DFT results

Task: estimate the PBEsol result for 6H-SiC [P63mc].
Answer: cell volume 124.2 Å³ and number of formula units Z 6

Q: What does AM05 give for NbTi2Si2C5 [P3m1]?
A: The cell volume is 120.3 Å³ and the number of atoms in the cell is 10.

Task: estimate the LDA result for Rb₄STe [No. 166].
Answer: unit cell volume (hexagonal axes, 18 atoms) 742.0 Å³

Q: What does r2SCAN give for PTeO₅ [No. 62]?
A: The conventional cell volume is 364.3 Å³ and the number of formula units Z is 4.

Task: estimate the optB88-vdW result for Cd₃F₂Cl₄ [No. 139].
Answer: conventional cell volume 502.8 Å³ and number of atoms in the cell 18

Q: What does PET-MAD-S 1.6 (machine-learned potential) give for Ba₂ZnAsBi [No. 11]?
A: The unit-cell volume is 362.4 Å³ and the number of formula units Z is 2.

Q: What does MACE-MPA-0 (machine-learned potential) give for Co2Pt3NiCu2 [P-1]?
A: The conventional cell volume is 106.1 Å³ and the number of formula units Z is 1.

Q: What does EAM (force field) give for Pd₄Ag [No. 71]?
A: The unit-cell volume is 151.1 Å³ and the number of atoms in the cell is 10.

Task: estimate the MS-B86bl result for ZrNbMoN₃ [No. 182].
Answer: unit cell volume (Z = 2) 132.1 Å³ and volume per atom 11.01 Å³

Q: What does PET-OMAD-S (machine-learned potential) give for Cd₂Si [No. 225]?
A: The unit cell volume is 257.6 Å³, the number of atoms in the cell is 12 and the volume per atom is 21.47 Å³.

Q: What does HSEsol give for WC-type ZrS?
A: The volume of the conventional unit cell (Z = 1) is 34.40 Å³ and the volume per atom is 17.20 Å³.

Task: estimate the r²SCAN+D3(BJ) result for Ti₂TaSi₅Ge [No. 1].
Answer: unit-cell volume (Z = 1) 127.3 Å³

Task: estimate the HSE06 result for orthorhombic AgInS₂.
Answer: volume of the conventional unit cell (Z = 4) 398.9 Å³

Task: estimate the PBEsol result for Ta2Nb5 [I4/mmm].
Answer: unit cell volume 245.3 Å³ and number of atoms in the cell 14

Task: estimate the r2SCAN result for CuTaO₃ [No. 12].
Answer: cell volume (Z = 8) 549.6 Å³

Task: estimate the PBEsol result for PNS [No. 24].
Answer: unit-cell volume 204.0 Å³ and number of atoms in the cell 12

Q: What does PET-OMat-S (machine-learned potential) give for GaAlSb₂ [No. 156]?
A: The cell volume V is 120.6 Å³ and the number of formula units Z is 1.

Task: estimate the SevenNet-0 (machine-learned potential) result for Pb₅Te₃SSe [No. 8].
Answer: conventional cell volume 652.1 Å³, number of formula units Z 2 and volume per atom 32.60 Å³

Q: What does GFN1-xTB (tight binding) give for CSi₇ [No. 156]?
A: The unit cell volume (8 atoms) is 154.3 Å³ and the volume per atom is 19.28 Å³.

Q: What does r2SCAN give for In₂GaAlP₄ [No. 8]?
A: The cell volume V is 364.9 Å³ and the number of formula units Z is 2.

Task: estimate the PBEsol result for Hf₂Zr₂TiS₁₀ [No. 160].
Answer: unit cell volume (hexagonal axes, 45 atoms) 802.0 Å³

Q: What does r2SCAN give for Re3Ni [P63/mmc]?
A: The unit cell volume (8 atoms) is 108.6 Å³.

Task: estimate the PET-OMat-S (machine-learned potential) result for SnGe4C7 [P3m1].
Answer: cell volume 139.8 Å³ and number of formula units Z 1

Task: estimate the r2SCAN result for ReC2 [P63/mmc].
Answer: unit cell volume (Z = 2) 58.32 Å³